formula & symmetry & method & highest phonon frequency ω$_{max}$ [cm-1] & highest long-wavelength LO phonon frequency ω$_{LO}$ [cm-1] & centroid of the phonon DOS [cm-1] & Debye temperature θ$_D$ from the average phonon frequency [K] & largest phonon band gap [cm-1] & zero-point vibrational energy (ZPVE) [meV atom⁻¹] & measured \\
\hline
MgAl2O4 spinel & Fd-3m & r2SCAN meta-GGA & 855 & 855 & 474 & 908 & 0 & 88.1 & Debye temperature = 862 K (300 K, from elastic constants, derived from measured elastic moduli at T) \\